* NiMn2O4 [Imma], at 300 K: r2SCAN+U κ_L along a in a single 100 nm grain 13 W/(m·K), lattice thermal conductivity along the b axis within a single 100 nm grain 9.2 W/(m·K), c-axis lattice thermal conductivity of a single 100 nm grain 9.2 W/(m·K)